DFT results

When MgIr2Ga (P4/mmm) (+1.5% biaxial strain in the (100) plane) is calculated with DFT-PBEsol, the lowest optical phonon at the zone centre (negative if imaginary) is 81.35 cm⁻¹.
When a substitutional Cl impurity at the O site (Cl_{O}) in ilmenite LN is calculated with r²SCAN with HSE06 band edges, the zero phonon line (hole capture at charge 0) is 3.99 eV, the relaxation energy (hole capture at charge 0) is 1.17 eV, the mean phonon energy (hole capture at charge 0) is 63 meV, the lower bound on the Huang Rhys factor (hole capture at charge 0) is 18.7, the classical barrier to nonradiative capture (hole capture at charge 0) is 1.69 eV and the emission peak if radiative (hole capture at charge 0) is 2.82 eV.
When Rb5KBr6 (No. 12) is calculated with r²SCAN+rVV10 shifted to the HSE06 gap, the refractive index at long wavelengths is 1.60, the electronic permittivity is 2.57, the refractive index at 589 nm is 1.62, the birefringence at long wavelengths is 0.000, the birefringence at 589 nm is 0.000 and the Abbe number is 39.
When NH4Co(HCO2)Cl2 (No. 15) is calculated with r²SCAN+U+rVV10, the electron effective mass is 27.00 m_e.
We ran r²SCAN with HSE06 band edges on a substitutional F impurity at the O site (F_{O}) in Ca2HfO4 (No. 55) (4h site at (0.14, 0.81, 0.5)) (remark: further charges may be stable) and found that its unpaired electrons (charge +1) is 0.00 and its unpaired electrons (charge 0) is 1.
We ran r²SCAN+U on La4Mn5Si4O22 (No. 12) (remark: has imaginary modes) and found that its most imaginary phonon frequency is -46 cm-1, its highest phonon frequency is 1127 cm-1 and its highest longitudinal phonon frequency at gamma is 1127 cm-1.
When Be8CoAl8Si7N24 (No. 1) is calculated with DFT-r2SCAN, the shear modulus is 149 GPa and the Young's modulus is 365 GPa.
When cesium monouranate (Cs2UO4) (No. 139) is calculated with DFT-r2SCAN, the static dielectric constant is 12.
We ran DFT-r2SCAN on CrB-type ZrPt and found that its colour CIELAB (L*) is 75, its colour CIELAB (a*) is 2, its colour CIELAB (b*) is 2 and its colour CIELAB (C*) is 3.
When MnCoZnGa (No. 121) is calculated with DFT-r2SCAN, the calculated band gap is 0.0 eV.
When Eu2Co3RuSi4 (No. 21) (under uniaxial strain of +3% in the [010] direction) is calculated with DFT-r2SCAN, the density of states within about 0.2 eV of the Fermi level is 0.829 states/eV per atom, the spin polarisation near the Fermi level is 57.24 % and the largest spin moment on one atom is 6.729 μB.
When InGaP2(112) [zincblende (110)]/La2Si2O7(011) is calculated with r²SCAN+rVV10, the work of separation is 0.71 J/m², the shortest distance across is 2.16 Å and the interface dipole is 2.18 eV.
When In(TeO3)F (No. 14) (at T = 300 K) is calculated with r²SCAN+rVV10, the median speed (heat carriers along the worst direction) is 1.4 km/s and the median lifetime (heat carriers along the worst direction) is 21 ps.
When InHf4N3 (No. 194) is calculated with DFT-r2SCAN, the formation energy is -1.5 eV/atom.
When α-Ce(SO4)2·4H2O is calculated with r²SCAN + SOC (remark: The undoped crystal's own electrons and holes change the coefficient by 10 μV/K or more up to 10¹⁸ per cm³ at 900 K, and the second set's often at heavier doping and lower temperature too. Those values hang on the gap, and on giving electrons and holes the same relaxation time. r2SCAN usually makes a gap too narrow. HSE06 gives these bands a gap of 2.56 eV; The holes are so heavy that they may hop rather than move in bands, which the calculation assumes), the undoped Seebeck coefficient (a, 900 K) is 815 μV/K and the undoped Seebeck coefficient (b, 900 K) is 704 μV/K.
We ran DFT-r2SCAN on the 237Np nuclear gamma resonance (NGR) spectrum of RbLi6NpO6 (No. 166) and found that its isomer shift against NpAl2 (Np) is -38 mm/s.
When KTlSr2Cl6 (No. 146) is calculated with DFT-HSE06, the calculated band gap is 5.5 eV.
We ran r²SCAN+rVV10 on Sr4CaTe5 (I4/mmm) (at 300 K) and found that its lattice thermal conductivity (a) is 8.3 W/(m K), its lattice thermal conductivity (b) is 8.3 W/(m K) and its lattice thermal conductivity (c) is 5.5 W/(m K).
When Hf2ON2 (C2/m) is calculated with DFT-r2SCAN, the energy above hull is 78 meV/atom, the cohesive energy is 7.42 eV/atom, the density is 9.88 g/cm³ and the formation energy with spin-orbit coupling is -2.389 eV/atom.
When calcium metatantalate (CaTa2O6) (No. 162) is calculated with DFT-HSE06, the calculated least direct gap is 5.87 eV, the calculated band gap with spin-orbit coupling is 5.84 eV and the calculated least direct gap with spin-orbit coupling is 5.86 eV. When CaTa2O6 (phase not stated) is measured, the band gap is 4.0 eV.
We ran DFT-r2SCAN on CdGeN2 (Pna21) (remark: signs depend on the cell's orientation) and found that its ions' part of the Pockels coefficient (r13) is -0.46 pm/V, its ions' part of the Pockels coefficient (r42) is -0.29 pm/V, its ions' part of the Pockels coefficient (r51) is -0.14 pm/V, its ions' part of the Pockels coefficient (r33) is 0.31 pm/V and its ions' part of the Pockels coefficient (r23) is -0.53 pm/V.
When CuGa5S8 (No. 5) is calculated with DFT-r2SCAN, the mean Bader basin volume (Cu) is 13.8 Å³, the mean Bader basin volume (Ga) is 12.6 Å³ and the mean Bader basin volume (S) is 26.6 Å³.
When a substitutional F impurity at the Se site (F_{Se}) in SbAsTeSe2 (No. 160) (Wyckoff site 3a, x = 0, y = 0, z = 0.39) is calculated with r²SCAN+rVV10 with HSE06 band edges, the transition level above valence band (+1/0) is 0.48 eV and the transition level below conduction band (+1/0) is 0.00 eV.
When the (212) surface of TiOsIr2 (P4/mmm) is calculated with DFT-r2SCAN, the work function is 4.7 eV.
When a Fe–Li defect pair (Fe_{Ga}–Li_{i}) in wurtzite gallium(III) nitride is calculated with DFT-HSE06 (remark: shallow levels aren't counted), the highest stable charge is 1 e and the lowest stable charge is 0 e.
When holes in Ag2GeTe3 (Cmc21) is calculated with r²SCAN + SOC (remark: The undoped crystal's own electrons and holes change the coefficient by 10 μV/K or more up to 10¹⁸ per cm³ at 300 K, up to 10¹⁹ at 600 K and up to 10²⁰ at 900 K, and the second set's often at heavier doping and lower temperature too. Those values, of which some even have their sign reversed, hang on the gap, and on giving electrons and holes the same relaxation time. r2SCAN usually makes a gap too narrow. HSE06 gives these bands a gap of 0.44 eV), the Seebeck coefficient at 900 K (doping 1e+18 per cm³) is 0 μV/K, the Seebeck coefficient at 900 K (doping 1e+19 per cm³) is 37 μV/K, the Seebeck coefficient at 900 K (doping 1e+20 per cm³) is 189 μV/K and the Seebeck coefficient at 900 K (doping 1e+21 per cm³) is 97 μV/K.
We ran r²SCAN+rVV10 with HSE06 band edges on a substitutional Y impurity at the La site (Y_{La}) in LaPS4 (No. 142) (8a position (0, 0.25, 0.38), optimal growth conditions for forming this defect) and found that its formation energy with Fermi level in mid gap is 0.04 eV.
We ran DFT-HSE06 on SrPb2UO8 (No. 65) and found that its calculated least direct gap is 2.19 eV, its calculated band gap with spin-orbit coupling is 2.18 eV and its calculated least direct gap with spin-orbit coupling is 2.21 eV.
When amorphous Zr54Si35Hf11 oxide is calculated with r²SCAN+rVV10 (remark: a learned potential made the glass; this method failed its lab check; its conductivities tend to be low), the Allen-Feldman thermal conductivity (100 K) is 0.412 W/(m K), the Allen-Feldman thermal conductivity (150 K) is 0.574 W/(m K), the Allen-Feldman thermal conductivity (200 K) is 0.689 W/(m K), the Allen-Feldman thermal conductivity (250 K) is 0.772 W/(m K), the Allen-Feldman thermal conductivity (400 K) is 0.909 W/(m K) and the Allen-Feldman thermal conductivity (500 K) is 0.955 W/(m K).
When SrAg2GeSe2S2 (No. 5) is calculated with r²SCAN + SOC, the r2SCAN gap with the coupling is 0.57 eV.
We ran DFT-r2SCAN on Be3Al2Si6O18 (P6/mcc) and found that its shear modulus is 79 GPa and its Young's modulus is 208 GPa. Experiment gives it a shear modulus of 79.2 GPa (beryl, single crystal, 298 K).
When La2PdZnSb2O2 (P-4m2) (on the lattice of La2PdZnAs2O2) is calculated with DFT-PBEsol, the density of states within about 0.2 eV of the Fermi level is 0.400 states/eV per atom.